Simulation summary

formula  symmetry  method  hyperbolic bandwidth [eV]  average imaginary part of the interband relative permittivity (800–2500 nm)
orthorhombic Sc3Sn7  Cmmm  r2SCAN  0.00  61